First-principles data

At the r2SCAN+rVV10 level, titanium nitride fluoride (TiNF) (No. 59) shows an isochoric molar heat capacity at 50 K of 6.0 J/(mol K), an isochoric molar heat capacity at 100 K of 21.0 J/(mol K), an isochoric molar heat capacity at 200 K of 43.8 J/(mol K), an isochoric molar heat capacity at 298 K of 56.1 J/(mol K), an isochoric molar heat capacity at 600 K of 69.0 J/(mol K) and an isochoric molar heat capacity at 1000 K of 72.6 J/(mol K). According to DFT-r2SCAN, RbZn2(HPO4)(PO4) (P-1) has an isochoric molar heat capacity at 50 K of 62 J/(mol K), an isochoric molar heat capacity at 100 K of 118 J/(mol K), an isochoric molar heat capacity at 200 K of 185 J/(mol K), an isochoric molar heat capacity at 298 K of 228 J/(mol K), an isochoric molar heat capacity at 600 K of 295 J/(mol K) and an isochoric molar heat capacity at 1000 K of 323 J/(mol K). According to r2SCAN+rVV10, P2Se6Ti (No. 146) has an isochoric molar heat capacity at 50 K of 72.0 J/(mol K), an isochoric molar heat capacity at 100 K of 131.4 J/(mol K), an isochoric molar heat capacity at 200 K of 183.6 J/(mol K), an isochoric molar heat capacity at 298 K of 202.5 J/(mol K), an isochoric molar heat capacity at 600 K of 218.7 J/(mol K) and an isochoric molar heat capacity at 1000 K of 222.3 J/(mol K). At the DFT-r2SCAN level, Ag2Cr2RhS6 (No. 12) shows an isochoric molar heat capacity at 50 K of 64 J/(mol K), an isochoric molar heat capacity at 100 K of 134 J/(mol K), an isochoric molar heat capacity at 200 K of 217 J/(mol K), an isochoric molar heat capacity at 298 K of 245 J/(mol K), an isochoric molar heat capacity at 600 K of 266 J/(mol K) and an isochoric molar heat capacity at 1000 K of 272 J/(mol K). At the DFT-r2SCAN level, CaNa2O12V4 (No. 125) shows an isochoric molar heat capacity at 50 K of 61 J/(mol K), an isochoric molar heat capacity at 100 K of 167 J/(mol K), an isochoric molar heat capacity at 200 K of 289 J/(mol K), an isochoric molar heat capacity at 298 K of 352 J/(mol K), an isochoric molar heat capacity at 600 K of 429 J/(mol K) and an isochoric molar heat capacity at 1000 K of 456 J/(mol K). According to DFT-r2SCAN, Ti8C5 (R-3m) has an isochoric molar heat capacity at 50 K of 13 J/(mol K), an isochoric molar heat capacity at 100 K of 73 J/(mol K), an isochoric molar heat capacity at 200 K of 179 J/(mol K), an isochoric molar heat capacity at 298 K of 238 J/(mol K), an isochoric molar heat capacity at 600 K of 298 J/(mol K) and an isochoric molar heat capacity at 1000 K of 315 J/(mol K). At the DFT-r2SCAN level, AgCrHfS4 (No. 8) shows an isochoric molar heat capacity at 50 K of 46.2 J/(mol K), an isochoric molar heat capacity at 100 K of 93.1 J/(mol K), an isochoric molar heat capacity at 200 K of 142.8 J/(mol K), an isochoric molar heat capacity at 298 K of 158.9 J/(mol K), an isochoric molar heat capacity at 600 K of 170.8 J/(mol K) and an isochoric molar heat capacity at 1000 K of 172.9 J/(mol K). According to r2SCAN+U, Ca2TiMoO6 (P-1) has an isochoric molar heat capacity at 50 K of 20 J/(mol K), an isochoric molar heat capacity at 100 K of 75 J/(mol K), an isochoric molar heat capacity at 200 K of 156 J/(mol K), an isochoric molar heat capacity at 298 K of 196 J/(mol K), an isochoric molar heat capacity at 600 K of 233 J/(mol K) and an isochoric molar heat capacity at 1000 K of 243 J/(mol K).